Calculated properties

Within r²SCAN+rVV10, Ag$_{2}$HgGeSe$_{3}$S (Cm, monoclinic) is found to have a volume of the conventional unit cell of 399.2 Å³, a number of formula units Z of 2 and a volume per atom of 24.95 Å³.